## Cs4ScNp3S8 (R-3m, #166)
r2SCAN+rVV10 results
μ_0M_s: 0.30 T

## CeScI6 (P-31m, #162)
r2SCAN+rVV10 results
μ_0M_s: 0.034 T

## LiCe2HfS5 (Cmc21)
r2SCAN meta-GGA results
μ_0M_s: 0.14 T
spin polarisation at the Fermi level: 83 %

## Ti3VGe2C2 (P3m1)
r2SCAN meta-GGA results
μ_0M_s: 0.052 T
spin polarisation at the Fermi level: -1 %

## Ag2IrCl8 (C2/m, #12)
r2SCAN+rVV10 results
μ_0M_s: 0.041 T

## SrCa2MgPd (P4/mmm)
r2SCAN meta-GGA results
μ_0M_s: 0.030 T
spin polarisation at the Fermi level: -12 %

## CeTiGe (P4/nmm, #129)
r2SCAN meta-GGA results
μ_0M_s: 0.43 T
spin polarisation at the Fermi level: 29 %

## FeV2(PO4)3 (P-1)
r2SCAN+U results
μ_0M_s: 0.38 T

## BaRh4O8 (R-3m, #166)
r2SCAN meta-GGA results
μ_0M_s: 0.002 T
spin polarisation at the Fermi level: -4 %

## Na3CrCl6 (P-31c)
r2SCAN+U results
μ_0M_s: 0.14 T

## Zr5VFe4 (P4/mmm, #123)
r2SCAN meta-GGA results
μ_0M_s: 0.00 T
spin polarisation at the Fermi level: -16 %

## Ga3UI7 (Cm)
r2SCAN+U results
μ_0M_s: 0.048 T

## Rh2Pd2Pt3 (C2/m, #12)
r2SCAN meta-GGA results
μ_0M_s: 0.42 T
spin polarisation at the Fermi level: -7 %

## Cr3NiAs4 (P2/m, #10)
r2SCAN meta-GGA results
μ_0M_s: 0.39 T
spin polarisation at the Fermi level: 45 %

## tricobalt boride (I-4, #82)
r2SCAN meta-GGA results
μ_0M_s: 1.43 T
spin polarisation at the Fermi level: -61 %
lab value: Co3B (Fe3C type, Pnma): saturation moment per atom 0.833 μB

## ScVFe2 (P4/mmm)
r2SCAN meta-GGA results
μ_0M_s: 0.37 T
spin polarisation at the Fermi level: -29 %

## CsRb2PuCl5 (Immm)
r2SCAN+rVV10 results
μ_0M_s: 0.21 T
spin polarisation at the Fermi level: 76 %

## Na4NpO2(CO3)3 (Cc)
r2SCAN+U results
μ_0M_s: 0.049 T

## InCrSe2 (R3m)
r2SCAN meta-GGA results
μ_0M_s: 0.39 T
spin polarisation at the Fermi level: 78 %

## K5BaZrAs4 (Cc)
r2SCAN+rVV10 results
μ_0M_s: 0.030 T
spin polarisation at the Fermi level: -96 %

## Zr2FeAl3 (R-3m, #166)
r2SCAN meta-GGA results
μ_0M_s: 0.19 T
spin polarisation at the Fermi level: 23 %

## KCd2MoF8 (P2/m, #10)
r2SCAN+U results
μ_0M_s: 0.19 T

## CrNi5Ir2 (Pbam, #55)
r2SCAN meta-GGA results
μ_0M_s: 0.42 T
spin polarisation at the Fermi level: -32 %

## UPuO4 (R-3m, #166)
r2SCAN+U results
μ_0M_s: 0.87 T